| formula | space group | functional | interband contribution to ε2 at 0.5 eV | interband contribution to ε2 at 0.75 eV | interband contribution to ε2 at 1 eV | interband contribution to ε2 at 1.25 eV | interband contribution to ε2 at 1.5 eV | interband contribution to ε2 at 2 eV |
|---|---|---|---|---|---|---|---|---|
| AlCuMn | P4/nmm, tetragonal | r2SCAN | 70 | 46 | 31 | 21 | 21 | 26 |
| Ga4CuPt | P4/mmm, tetragonal | r2SCAN | 64 | 50 | 34 | 20 | 16 | 12 |